DFT (LDA) run on ZrNiSi2(100) (Pmn21), 3.9 Å slab finished: workfunction = 4.4 eV
HSE06@PBE run on CdTeMoO6 (P-421m), ultrathin sheet, 1 monolayer finished: calculated direct gap E_g,dir = 4.767 eV; vs measured: bulk CdTeMoO6 (tetragonal, P-421m): band gap = 3.59 eV
r2SCAN with independent particles and HSE06's gap run on Lu2TiO5 (C2/m), gap: HSE06, wavelength: 589, thickness: 500 finished: polarization anisotropy of the absorption onset = 0.42 eV, absorption coefficient at 589 nm = 0.00 per μm, high-frequency dielectric constant ε_∞ in the independent-particle approximation = 4.27, Abbe coefficient = 33.6
r2SCAN+U run on Ba2Co2O5 (Cc) finished: mass density = 5.53 g/cc
PBEsol+DMFT at 600 K run on Ra2FeRuO6 (P-6m2), double counting: following, kelvin: 600 finished: magnetic-ion share of the DOS at whichever edge of that gap has the smaller share = 25 %
DFT-r2SCAN run on Ti3Mo2In (P4/mmm) finished: mass density = 7.36 g/cc, E_hull (compound itself excluded from the hull) = 36 meV atom⁻¹, cohesive energy = 4.82 eV per atom, DOS at E_F = 0.81 per eV per atom
PET-OMat-S (machine-learned potential) run on Na3HF2(100) (C2/m), 5.0 Å slab finished: surface formation energy = 0.6 J/m2
DFT-r2SCAN run on NaTa(BO3)2 (R-3) finished: E_f = -2.7 eV per atom
RPBE run on BN (F-43m), +2% biaxial strain in the (001) plane finished: electron band mass = 0.40 m₀
DFT-r2SCAN run on LuSnGe (Cmcm) finished: E_f = -0.6 eV per atom
r2SCAN+U+rVV10 run on MnPtBr6 (R-3) finished: minimum energy spacing between the highest and second-highest valence bands near the band edge = 0.00 eV, smallest principal effective mass of holes = 1.88 m₀, largest principal effective mass of holes = 3.26 m₀, energy separation between the highest and second-highest valence bands at the VBM k-point = 0.06 eV
DFT-PBEsol run on InAl2P2N (I-4m2) finished: bulk modulus K = 98 GPa
DFT-PBEsol run on HfCu2In (Fm-3m) (remark: without LO-TO splitting) finished: highest optical phonon frequency at Γ = 176 cm-1
DFT-PBEsol run on Sr2PI (R-3m) finished: elastic stiffness constant C33 = 47.59 GPa, elastic stiffness constant C44 = 19.33 GPa, VRH Poisson's ratio = 0.245, polycrystalline longitudinal sound velocity = 3.735 km/s, transverse elastic wave velocity in the polycrystal = 2.171 km/s, Debye temperature Θ_D from the average sound velocity = 222.7 K
DFT-PBEsol run on MoWAl6 (P4/mmm) (remark: without LO-TO splitting) finished: highest optical phonon frequency at Γ = 383 cm-1
PBEsol with the coupling to phonons run on LiNbRu2 (Fm-3m) finished: electronic specific heat coefficient γ = 16.63 mJ/(mol K²)
r2SCAN+rVV10 run on AcIr (Cmcm), (010) surface finished: surface formation energy = 0.8 J/m2
DFT-PBE run on half-Heusler TiNiGe (F-43m) finished: volume = 15 Å3/atom
DFT-r2SCAN run on MgHgBi (Pnma) finished: mass density = 8.86 g/cc, cohesive energy = 1.57 eV per atom, DOS at E_F = 0.39 per eV per atom
DFT-r2SCAN run on C15 LaPt2 (Fd-3m) finished: α²F-weighted log-average phonon energy from r2SCAN = 9.3 meV, λ_ep⟨(ħω)²⟩ with the r²SCAN functional = 26 meV²
DFT-r2SCAN run on ScBeAs (P63/mmc) finished: E_f = -0.8 eV per atom
PET-OMAD-S+D3(BJ) (machine-learned potential) run on BiSbSe3 (R3m), sheet, 3 layers finished: energy of cleavage = 0.7 J/m2
GW (G0W0@PBE) run on tetragonal BaO2 (I4/mmm) finished: calculated direct gap E_g,dir = 3.896 eV
PW91 run on TiAl2 (Cmcm) finished: electronic DOS in a window of about ±0.2 eV centered on the Fermi energy = 0.724 states/eV per atom